{"compound": "MgBeSi2C3(10-11)", "space_group": "P6_3/mmc", "method": "DFT-r2SCAN", "E_surf [J/m²]": 2.18}
{"compound": "Na4Ag3PbF12", "space_group": "Im-3", "method": "DFT-HSE06", "magnitude of the largest Ag magnetic moment within atomic spheres [Bohr magnetons]": 0.60}
{"compound": "Hf3SiC", "space_group": "Cmcm", "system": "(110) surface, 9.7 Å film", "method": "DFT-HSE06", "density of states within about 0.2 eV of the Fermi energy [states/eV per atom]": 0.415}
{"compound": "V3Cr5", "space_group": "P4/mmm", "method": "DFT-r2SCAN", "remark": "metallic, and in good metals electrons carry most of the heat", "B/G": 1.41, "compressional wave velocity [km s⁻¹]": 5.78, "shear wave velocity [km s⁻¹]": 3.49, "Debye sound velocity vD [km s⁻¹]": 3.86, "Debye temperature θD [K]": 492, "minimum phonon thermal conductivity [W/(m K)]": 1.3}
{"compound": "C11H17N5S2", "space_group": "P-1", "method": "r²SCAN+rVV10", "bulk modulus B [GPa]": 12}
{"compound": "BiNiTe", "space_group": "P3m1", "method": "r²SCAN+rVV10", "bismuth 6s occupation number per atom": 1.9, "occupied Bi 6s band centre relative to EF [eV]": -10.94, "bismuth 6p occupation number per atom": 3.1, "occupied Bi 6p band centre relative to EF [eV]": -3.00, "nickel 3d occupation number per atom": 8.9, "occupied Ni 3d band centre relative to EF [eV]": -2.11}
{"compound": "Eu2Hf2O7", "space_group": "Fd-3m", "method": "DFT-r2SCAN", "nearest-neighbour Hf–O distance [Å]": 2.07, "nearest-neighbour Eu–O distance [Å]": 2.29}
{"compound": "SrMo2Si2C", "space_group": "P4/mmm", "method": "DFT-r2SCAN", "volume per atom [A^3/atom]": 16.6}
{"compound": "o-HfO2", "space_group": "Pca2_1", "system": "Ti_Hf–V_Hf center", "method": "DFT-HSE06", "remark": "the host may rearrange around Ti_Hf–v_Hf(-1); Ti_Hf–v_Hf can rearrange into a lower defect; the host may rearrange around v_Hf(-1); v_Hf can rearrange into a lower defect", "complex binding energy (Ti_Hf^{×} + V_Hf′ -> (Ti_Hf-V_Hf)′, positive if bound) [eV]": 0.47}
{"compound": "Bi4NiTe3", "space_group": "R3m", "method": "HSE06, intrinsic part, bands filled at 300 K", "HSE06 SHC [ħ/e S/cm]": 117, "unconventional spin Hall conductivity (HSE06, spin polarisation along the spin flow) [ħ/e S/cm]": 153}
{"compound": "NbW3", "space_group": "P4_2/mmc", "method": "vdW-DF3-opt2", "volume per atom [A^3/atom]": 16.5}
{"compound": "V3Te4", "space_group": "P63/m", "method": "r²SCAN+rVV10", "magnitude of the V spin magnetic moment with spin-orbit coupling [Bohr magnetons]": 2.09}
{"compound": "Ca2Pd3Si", "space_group": "R-3m", "method": "optPBE-vdW", "lowest q = 0 optical phonon frequency ν_opt (minus sign if imaginary) [cm^-1]": 73.29}
{"compound": "Zr4IrZn", "space_group": "I422", "method": "DFT-r2SCAN", "total DOS at the Fermi energy calculated with SOC [per eV per atom]": 0.92, "E_coh with spin-orbit coupling [eV/atom]": 5.48}
{"compound": "PtNi3", "space_group": "R-3m", "method": "PET-OMat-S (machine-learned potential)", "highest Γ-point phonon frequency of the simulation cell [cm^-1]": 261.6}
{"compound": "Cu4SnAs10", "space_group": "R3m", "method": "DFT-PBEsol", "bulk modulus B [GPa]": 31}